{"compound": "Lu5Gd3O12", "space_group": "P1, triclinic", "system": "recoil-free γ-ray resonance absorption by gadolinium-155", "method": "r²SCAN", "mean isomer shift δ with respect to a source in SmPd3 [mm/s]": 0.47}